Simulation summary

1. EuCo3O6 (C2/m): r²SCAN+U resistivity × MFP, worst axis 526 ×10⁻¹⁶ Ω m², spin polarization of the current 99 %
2. La2YAl2 (P4/mbm): r²SCAN resistivity × MFP, worst axis 22.4 ×10⁻¹⁶ Ω m²
3. RhZn2Al (I-4m2): r²SCAN resistivity × MFP, worst axis 17.4 ×10⁻¹⁶ Ω m²
4. Fe2RhPd (P4/mmm): r²SCAN resistivity × MFP, worst axis 14.0 ×10⁻¹⁶ Ω m², spin polarization of the current 61 %
5. NbV2B6 (P6/mmm): r²SCAN resistivity × MFP, worst axis 8.85 ×10⁻¹⁶ Ω m²
6. Hf2Fe5B4 (Fmmm): r²SCAN resistivity × MFP, worst axis 23.3 ×10⁻¹⁶ Ω m², spin polarization of the current -21 %
7. Rh7Ga3 (C2/m): r²SCAN resistivity × MFP, worst axis 29.4 ×10⁻¹⁶ Ω m²
8. Ba2LaIr (R3m): r²SCAN resistivity × MFP, worst axis 55.1 ×10⁻¹⁶ Ω m², spin polarization of the current 17 %
9. HgSn3SbP (P2_1/m): r²SCAN+rVV10 resistivity × MFP, worst axis 37.4 ×10⁻¹⁶ Ω m²
10. Nb4Zn (C2/m): r²SCAN resistivity × MFP, worst axis 12.6 ×10⁻¹⁶ Ω m²
11. Ca3Pd7Zn2 (R-3m): r²SCAN resistivity × MFP, worst axis 22.2 ×10⁻¹⁶ Ω m²
12. Co2GaGe2 (C2/c): r²SCAN resistivity × MFP, worst axis 82.0 ×10⁻¹⁶ Ω m²
13. Ni3PtSi4 (Pmm2): r²SCAN resistivity × MFP, worst axis 21.0 ×10⁻¹⁶ Ω m²
14. Y3In2Al2 (C2/m): r²SCAN resistivity × MFP, worst axis 26.2 ×10⁻¹⁶ Ω m²
15. In7Ga2Bi2 (C2/m): r²SCAN resistivity × MFP, worst axis 15.5 ×10⁻¹⁶ Ω m²
16. Ti2RhPdGa2 (P-6m2): r²SCAN resistivity × MFP, worst axis 17.5 ×10⁻¹⁶ Ω m²